SrPdO$_3$ (strontium palladium oxide) [Pnma]
functional: r2SCAN+rVV10
atomic volume: 12 Å^3/atom

Tb$_2$OSeF$_2$ [P6$_3$/m]
functional: r2SCAN
hole effective mass in the ab plane: 18 m_0
hole eff. mass (c direction): 0.52 m_0

V$_6$AuSb (vanadium gold antimonide) [Pm-3]
functional: r2SCAN
ħω_p (intraband, unscreened): 1.29 eV
lowest bulk plasmon energy: 17.65 eV
solar absorptance of an opaque sample: 41 %
T$_{vis}$ of a 10 nm film: 15 %
average imaginary part of the interband relative permittivity (800–2500 nm): 43

HgBeS2 [I-42d], Be vacancy
functional: r2SCAN with HSE06 band edges
remark: further charges may be stable
(+4/+2) thermodynamic transition level above the valence band edge: 0.12 eV
(+4/+2) thermodynamic transition level below the conduction band edge: 2.37 eV
(+2/0) thermodynamic transition level above the valence band edge: 0.79 eV
(+2/0) thermodynamic transition level below the conduction band edge: 1.71 eV
(0/−2) thermodynamic transition level above the valence band edge: 0.96 eV
(0/−2) thermodynamic transition level below the conduction band edge: 1.54 eV

TlPbNdBr$_6$ (thallium lead neodymium bromide) [P-31c]
functional: r2SCAN+rVV10
minimum neodymium–bromine bond distance d$_{min}$: 2.90 Å
minimum lead–bromine bond distance d$_{min}$: 3.02 Å
minimum thallium–bromine bond distance d$_{min}$: 3.27 Å

KRhUSe3 [Cmcm]
functional: r2SCAN+rVV10
absolute local spin moment on Rh including SOC: 0.27 μ_B
absolute local spin moment on U including SOC: 1.42 μ_B

Ca$_{32}$ZrTi$_7$N$_{32}$ (calcium zirconium titanium nitride) [P1]
functional: r2SCANh
theoretical energy band gap: 2.5 eV

Ca$_2$IrCuAl$_4$ intermetallic [Amm2]
functional: r2SCAN
EFG tensor eigenvalue V$_{zz}$ for Cu: -1.90 ×10²¹ V/m²
abs(C$_Q$) for Cu: 10.1 MHz
highest ν$_{NQR}$(Cu): 5.06 MHz

C$_{10}$H$_{18}$Cl$_2$O$_2$ [P2$_1$]
functional: r2SCAN+rVV10
3p orbital population per Cl atom (occupied states): 5.2
centroid of the occupied Cl 3p PDOS (E$_{VBM}$ = 0): -1.90 eV

vacancy-ordered double perovskite Rb2TeBr6 [Fm-3m], holes
functional: HSE06 with spin–orbit coupling
S (300 K, doping 1e+18 cm⁻³): 689 μV K⁻¹
S (300 K, doping 1e+19 cm⁻³): 491 μV K⁻¹
S (300 K, doping 1e+20 cm⁻³): 292 μV K⁻¹
S (300 K, doping 1e+21 cm⁻³): 90 μV K⁻¹

Fr$_3$Cd$_2$Cl$_7$ (francium cadmium chloride) [I4/mmm]
functional: r2SCAN+rVV10
EFG tensor eigenvalue V$_{zz}$ for Cd: -2.56 ×10²¹ V/m²
electric field gradient asymmetry η at the cadmium nucleus: 0.00

copper(I) dicyanamide [Cmcm]
functional: r2SCAN+rVV10
valence-band separation E$_{v1}$ − E$_{v2}$: 0.01 eV

calcite-type vanadium borate [R-3c]
functional: r2SCAN+U
axial strain ε$_a$ (%) at a volume strain of 1%: 0.23
% change in c per 1% change in cell volume: 0.54

Au$_4$Ag$_4$Sn intermetallic [I4/mmm], (110) facet, 6.3 Å film
functional: r2SCAN
remark: doubtful
mean density of states in a window of roughly ±0.2 eV centred on E$_F$: 0.388 states/eV per atom

TaCuO$_3$F [P-1]
functional: r2SCAN+U
EFG tensor eigenvalue V$_{zz}$ for Cu: -14.3 ×10²¹ V/m²
electric field gradient asymmetry η at the copper nucleus: 0.10
abs(C$_Q$) for Cu: 76.1 MHz
highest ν$_{NQR}$(Cu): 38.1 MHz
EFG tensor eigenvalue V$_{zz}$ for Ta: 13.9 ×10²¹ V/m²
electric field gradient asymmetry η at the tantalum nucleus: 0.32

ruarsite (RuAsS) [P21/c]
functional: r2SCAN
average electron effective mass: 1.50 m_0

LaAl$_3$C$_3$ (lanthanum aluminum carbide) [P6$_3$/mmc], (0001) facet
functional: r2SCAN+rVV10
γ$_{surf}$: 1.7 J/m²

Fr3Sb2Br9 [P-3m1]
functional: r2SCAN+rVV10
distance to the convex hull: 0.0 meV per atom
crystal density: 5.18 g cm⁻³
SOC-corrected formation energy: -1.324 eV/atom

Rb2GeBr6 [Fm-3m]
functional: r2SCAN+rVV10
theoretical minimum direct band gap: 0.88 eV

Ca5Sb3 [P63/mcm]
functional: r2SCAN+rVV10
orbital-resolved DOS at E$_F$ for Ca 3d (eV⁻¹ per Ca atom): 0.092
orbital-resolved DOS at E$_F$ for Sb 5s (eV⁻¹ per Sb atom): 0.004
orbital-resolved DOS at E$_F$ for Sb 5p (eV⁻¹ per Sb atom): 0.017

Ca$_9$In$_4$H (calcium indium hydride) [I4/m]
functional: r2SCAN
average atomic basin volume of calcium from Bader analysis: 17.7 Å³
average atomic basin volume of indium from Bader analysis: 61.2 Å³
average atomic basin volume of hydrogen from Bader analysis: 14.8 Å³

Rb3In2Sb3 [Cmcm]
functional: r2SCAN+rVV10
bulk modulus B: 20 GPa

monoclinic Cs5KTi2O7 [P21, monoclinic], (101)-oriented surface
functional: r2SCAN
surface IP: 3.1 eV

NbRh$_2$Pd intermetallic [P4/mmm]
functional: r2SCAN
minimum niobium–rhodium bond distance d$_{min}$: 2.73 Å
minimum rhodium–palladium bond distance d$_{min}$: 2.73 Å